DFT results

formula; symmetry; functional; E_form [eV/atom]
Zr3Pd4Bi2Sb2; I-42m; r2SCAN; -0.71
Ga2ZnGeN4; I-4; PBEsol; -0.43
Ge2SSeTe2; C2; PBEsol; -0.11
Sc4Ga4O11; P1; r2SCAN+rVV10; -2.85
MgLa2FeS6; R-3; PBEsol; -1.41
Ag23Cu(PO4)8; I-4; HSEsol; -1.17
Hf6In5Sb; Cmmm; r2SCAN; -0.25
YFe2Al2C; P4/mmm; PBEsol; -0.38
SrPtGa6; P4/mmm; r2SCAN; -0.56
LaFI2; P6_3/mmc; r2SCAN+D3(BJ); -2.91
MoPd3; I4/mmm; PBEsol; -0.09
orthoferrite YbFeO3; Pnma; r2SCAN+U; -2.63
V4C3; Cmmm; PBEsol; -0.57
Rb2MoCl2F4; C2/m; r2SCAN+U; -2.57
K3YPu2Se6; C2/m; r2SCAN+rVV10; -1.91
SnO(SeO3); Ima2; r2SCAN; -1.25
Sr4CaCdP2Bi2; P4/mmm; r2SCAN; -0.98
delafossite CuInO2; R-3m; SevenNet-0 (machine-learned potential); -1.18
YAlSn; P-6m2; PBEsol; -0.50
Y2Zr2BiSb; Cmmm; r2SCAN; -0.82
HfS2; P6_3/mmc; r2SCAN+rVV10; -1.78
Au3Bi2Sb2; C2/m; r2SCAN+rVV10; 0.02
TaSe2; P2_1/c; MS0; -0.56
MoRu2Ag; P4/mmm; r2SCAN; 0.34